{"formula": "Ba8Au5", "sg": "C2/m", "xc": "r²SCAN", "calculated electronic band gap Eg with SOC included [eV]": 0.00}